Simulation summary

crystal & symmetry & system & method & work function Φ [eV] \\
\hline
tantalum indium carbide Ta$_6$In$_3$C$_4$ & P$\bar{6}$m2, no. 187 & (0001) face & r2SCAN & 4.09 \\
Sc2Ni2Sn & P4/mbm & (110) surface, ending in half a plane of Sc over Ni & r2SCAN & 3.63 \\
barium bismuth oxide Ba$_{13}$Bi$_{11}$O$_{36}$ & P$\bar{1}$, no. 2 & ($\bar{1}$ 2 1) face, top layer Ba$_{10}$O$_9$ (out of Ba$_{12}$O$_{10}$), then O & r2SCAN & 2.57 \\
intermetallic PtNi$_4$(1 1 0) slab & I4/m, no. 87 & 8.0 Å slab & rMS-RPBEl & 4.15 \\